| Compound | Space group | Functional | Result |
|---|---|---|---|
| orthorhombic Zn2AuLa | Amm2 | r2SCAN | states at Fermi level with spin-orbit coupling 0.52 per eV per atom |
| cubic ZnPtPdMg | F-43m | r2SCAN | states at Fermi level with spin-orbit coupling 0.35 per eV per atom |
| TaNbTe4 | P-6m2 | r2SCAN+rVV10 | states at Fermi level with spin-orbit coupling 0.41 per eV per atom |
| HfMnB4 | P6/mmm | r2SCAN | states at Fermi level with spin-orbit coupling 0.12 per eV per atom; cohesive energy with spin-orbit coupling 6.34 eV/atom |
| cubic Ta3ZrC4 | Pm-3m | r2SCAN | states at Fermi level with spin-orbit coupling 0.28 per eV per atom; cohesive energy with spin-orbit coupling 8.08 eV/atom |
| cubic uranium dialuminide | Fd-3m | r2SCAN | states at Fermi level with spin-orbit coupling 1.51 per eV per atom |
| CrRh9Pt2 | P4/mmm | r2SCAN | states at Fermi level with spin-orbit coupling 1.19 per eV per atom; cohesive energy with spin-orbit coupling 5.16 eV/atom |
| orthorhombic Ir4Mg3Ge4 | Immm | r2SCAN | states at Fermi level with spin-orbit coupling 0.27 per eV per atom |
| HfNb11 | Cmmm | r2SCAN | states at Fermi level with spin-orbit coupling 1.41 per eV per atom; cohesive energy with spin-orbit coupling 6.31 eV/atom |
| ZrPd15Bi4 | P4/mmm | r2SCAN | states at Fermi level with spin-orbit coupling 0.67 per eV per atom |
| tetragonal W3Ta4 | I4/mmm | r2SCAN | states at Fermi level with spin-orbit coupling 0.84 per eV per atom; cohesive energy with spin-orbit coupling 7.62 eV/atom |
| hexagonal BiAu3 | P63/mmc | r2SCAN | states at Fermi level with spin-orbit coupling 0.30 per eV per atom |
| Hf4Bi2SbAs | P-3m1 | r2SCAN | states at Fermi level with spin-orbit coupling 0.27 per eV per atom |
| BaCoFeCmO6 | Cm | r2SCAN+U | states at Fermi level with spin-orbit coupling 0.23 per eV per atom |
| orthorhombic Sn2Ni4Y3Si2 | Immm | r2SCAN | states at Fermi level with spin-orbit coupling 0.67 per eV per atom |
| Mg2SnN | P63/mmc | r2SCAN | states at Fermi level with spin-orbit coupling 0.24 per eV per atom |
| monoclinic Ba4PoSeI2 | P2/m | r2SCAN+rVV10 | states at Fermi level with spin-orbit coupling 0.48 per eV per atom |
| Pt3InB | R-3m | r2SCAN | states at Fermi level with spin-orbit coupling 0.28 per eV per atom |
| tetragonal Sn2Rh2Ca | I4/mmm | r2SCAN | states at Fermi level with spin-orbit coupling 0.34 per eV per atom |
| Cu3Au-type Ir3Zr | - | r2SCAN | states at Fermi level with spin-orbit coupling 0.65 per eV per atom; cohesive energy with spin-orbit coupling 6.98 eV/atom |
| monoclinic CrMoW2V | P21/m | r2SCAN | states at Fermi level with spin-orbit coupling 0.46 per eV per atom |
| TiSbSe3 | Pnma | r2SCAN+rVV10 | states at Fermi level with spin-orbit coupling 0.12 per eV per atom |
| CuAu4Sn | Pmmm | r2SCAN | states at Fermi level with spin-orbit coupling 0.29 per eV per atom |
| monoclinic Zr3In2Te6 | C2/m | r2SCAN+rVV10 | states at Fermi level with spin-orbit coupling 0.45 per eV per atom |